Simulation summary

- K2CaSn2S4 (C2/m): r²SCAN+rVV10 energy above hull 48 meV/atom, cohesive energy 3.84 eV/atom, density 3.01 g/cm³, formation energy with spin-orbit coupling -1.248 eV/atom
- rhenium(VII) oxide (P212121): r²SCAN+rVV10 mean Bader charge (Re) 3.03 e, mean Bader charge (O) -0.86 e
- PdAgZn5 (Imma): r²SCAN resistivity times mean free path along worst axis 16.6 ×10⁻¹⁶ Ω m²
- TiFeNi2 (P4/mmm): r²SCAN with spin–orbit coupling orbital moments (spins along c, Ti) -0.011 μB, orbital moments (spins along a, Ti) -0.008 μB
- KBiGeS4 (P21/c): r²SCAN+rVV10 hydrostatic bulk modulus 22.0 GPa
- Cu10Te4S13 (Cm), self-trapped hole: r²SCAN (remark: no self-trapped carrier was found) trapping energy 0.00 eV
- ScTi4Rh5 (P4/mmm): r²SCAN reflectance (450 nm) 46 %, reflectance (550 nm) 43 %, reflectance (633 nm) 47 %, reflectance (650 nm) 48 %
- PtGe (001)/Ti9Se2 (100): r²SCAN+rVV10 work of separation 3.79 J/m², shortest distance across 2.50 Å, contact potential 0.87 eV
- amorphous Si0.65Ta0.35O2.175: r²SCAN (remark: a learned potential made the glass) calculated gap with tail states 4.163 eV
- double perovskite Ba2NiMoO6, (110) slab, outermost layer 2 O, subsurface Ba2NiMoO2: r²SCAN+U surface energy 1.03 J/m²
- TaPd6Te (P4/mmm): r²SCAN colour CIELAB (L*) 80, colour CIELAB (a*) -3, colour CIELAB (b*) 3, colour CIELAB (C*) 4
- Cu3SiSe2S2 (C2): r²SCAN permittivity at 633 nm (ε1) 4.4, permittivity at 633 nm (ε2) 0.52
- Ti2VAuC (P4/mmm): r²SCAN with spin–orbit coupling orbital moments (spins along c, V) -0.010 μB, orbital moments (spins along b, V) -0.031 μB
- Ba2CaF6 (Immm), (001) slab, outermost layer Ba, subsurface 2 F: r²SCAN surface energy 0.53 J/m²
- Ba6TeS4 (Cmcm): r²SCAN+rVV10 elastic constant (C44) 11.8 GPa, elastic constant (C55) 20.3 GPa, elastic constant (C66) 30.0 GPa
- Nb2MoGe6 (C222): r²SCAN (remark: metallic, and in good metals electrons carry most of the heat) bulk over shear modulus 1.35, longitudinal sound speed 6.19 km/s, transverse sound speed 3.78 km/s, mean sound speed 4.17 km/s, Debye temperature 495 K, minimum lattice thermal conductivity 1.2 W/(m K)
- La3Ni2Si2N3 (I4/mmm): r²SCAN states at the Fermi level 0.37 per eV per atom
- monoclinic scandium oxyfluoride: r²SCAN energy above hull 0.0 meV/atom, cohesive energy 6.66 eV/atom, density 3.87 g/cm³
- amorphous Al0.53B0.39P0.08O1.58: r²SCAN with HSE06's shift (remark: a learned potential made the glass) calculated Tauc gap 6.829 eV, refractive index at 633 nm 1.575
- titanium orthosilicate (F-43m), point defect Ti(Si), at the defect's most favorable μ limit: r²SCAN with HSE06 band edges formation energy with Fermi level at valence band top (charge 0) 0.46 eV, formation energy with Fermi level at valence band top (charge -1) 5.86 eV
- zinc hydroxide (P212121): HSE06 calculated least direct gap 4.91 eV
- C6Br6 (P21/c), at the lattice parameters of C6Cl6: r²SCAN+D3(BJ) bulk modulus 36 GPa
- YAuGa3 (I-4m2): r²SCAN mean Bader basin volume (Y) 16.8 Å³, mean Bader basin volume (Au) 24.3 Å³, mean Bader basin volume (Ga) 17.7 Å³
- BaBeNpN3 (P-1): r²SCAN volume 15.9 Å³ per atom
- indium vanadate (I41/amd): r²SCAN mean electronic relative permittivity 4.446, long-wavelength refractive index (mean over directions) 2.108, birefringence (extraordinary less ordinary index) 0.136
- Y8C3NS4 (R-3m), Te substituting for S (site 2 of 2), 1 in 8: HISS density of states within about 0.4 eV of the Fermi level 0.128 states/eV per atom
- MgSnO2(OH)2 (C2/m): r²SCAN+rVV10 formation energy -1.91 eV per atom
- Ti10MnSb5 (I422): r²SCAN sizes of spin moments (with spin-orbit coupling, Mn) 3.25 μB
- type-IV clathrate Si (P6/mmm), at 600 K: r²SCAN median free path (heat carriers) 280 nm, median speed (heat carriers) 4.5 km/s, median lifetime (heat carriers) 59 ps
- V3Fe2 (P4/mmm): r²SCAN formation energy -0.07 eV per atom
- ordered Mg0.2Hg0.8S0.2Te0.8 (I-4m2), (100) slab, slab thickness = 6.8 Å: r²SCAN+D3(BJ)-ATM surface ionization energy 5.22 eV
- LaHo2TaO7 (Cmcm): r²SCAN electrons per atom (filled shells, La 5d) 1.1, band centre from the valence band top (filled shells, La 5d) -2.21 eV, electrons per atom (filled shells, La 4f) 0.2, band centre from the valence band top (filled shells, La 4f) -1.10 eV, electrons per atom (filled shells, Ho 5d) 1.2, band centre from the valence band top (filled shells, Ho 5d) -2.43 eV